DFT results

formula, symmetry, case, theory, remark, result
monoclinic Nb₆Ru₅Ir intermetallic, Cm, -, r²SCAN, -, 4d-projected electron count per Nb site in the occupied bands 4.1; barycentre of the filled part of the Nb 4d band referenced to the Fermi energy -2.87 eV; 4d-projected electron count per Ru site in the occupied bands 7.3; barycentre of the filled part of the Ru 4d band referenced to the Fermi energy -2.83 eV; 5d-projected electron count per Ir site in the occupied bands 7.8; barycentre of the filled part of the Ir 5d band referenced to the Fermi energy -3.55 eV
hexagonal Zr₂Ir₂GaAl intermetallic, P6̄m2, -, PET-OMAD-S (machine-learned potential), -, second-order elastic constant C44 17.26 GPa; Hill-averaged Poisson ratio 0.415; longitudinal sound velocity vl (polycrystalline) 4.030 km/s; polycrystalline shear wave velocity 1.533 km/s; Debye characteristic temperature from elastic data 203.0 K
rhombohedral Pt₂Cu₂Ga intermetallic, R3̄m, -, mBEEF, -, electronic density of states near the Fermi level (within about 0.2 eV) 0.539 states/eV per atom
cubic GaN(110)/MgSc₂S₄(110) interface, -, -, r²SCAN+rVV10, -, ideal work of separation 1.08 J/m2; shortest interatomic distance across the interface 2.01 Å; interfacial dipole energy -0.02 eV
Sc2MnGa3, Fmmm, -, r²SCAN, -, density of states at the Fermi energy 0.46 per eV per atom
LaCu2Ag, R-3m, -, r²SCAN, -, absorption cross section per unit volume of a small sphere in water from 400 to 700 nm 24 μm²/μm³; absorption cross section per unit volume of a small sphere in water from 700 to 1350 nm 5.3 μm²/μm³
monoclinic Gd₄GeI₆, C2/c, -, r²SCAN+rVV10, -, calculated bandgap 0.00 eV
HfSi(110)/HgPo(110) interface, -, -, r²SCAN+rVV10, -, ideal work of separation 1.71 J/m2; shortest interatomic distance across the interface 2.69 Å
Ba2GeSe4, Ama2, -, r²SCAN+rVV10 shifted to the HSE06 gap, -, direct optical absorption onset E_onset at 1 μm⁻¹ 3.30 eV; calculated absorption onset energy minus bandgap 0.56 eV; direct optical absorption onset E_onset at 10 μm⁻¹ 3.46 eV; optical absorption coefficient for vertical transitions at a wavelength of 589 nm 0.00 per μm; ideal PCE at 0.5 μm absorber thickness (direct transitions only) 2.0 %
orthorhombic Ag₅PSe₄Br₂, Amm2, -, r²SCAN+rVV10, -, energy above the ground-state hull 0.0 meV per atom; cohesion energy 3.01 eV per atom; ρ 6.03 g/cc
monoclinic MnCu₇Al₂Si₂ (manganese copper aluminum silicide), P2/c, -, r²SCAN, -, ΔHf 0.03 eV per atom
monoclinic hafnium oxide, P2₁/c, Y_Hf-N_O pair, HSE, the host may rearrange around N_O–Y_Hf(+2), charge-state transition level (3+/2+) referenced to the VBM 1.52 eV; charge-state transition level (3+/2+) under the CBM 4.16 eV
tetragonal Sr₂CaBiN (strontium calcium bismuth nitride), P4/mmm, temp. 600 K, r²SCAN+rVV10, -, "κL,a 1.6 W/(m·K); κ_lat (b axis) 1.6 W/(m·K); κ_lat (c axis) 1.8 W/(m·K)"
triclinic In₇SnBi₂ intermetallic, P1̄, -, r²SCAN+rVV10, -, product of resistivity and electron mean free path along the least favourable axis 14.9 ×10⁻¹⁶ Ω m²
W2NiAl3, R-3m, -, r²SCAN, -, electronic density of states near the Fermi level (within about 0.4 eV) 0.352 states/eV per atom
Al3Te4, R-3m, -, r²SCAN+rVV10, -, calculated band gap with SOC 0.00 eV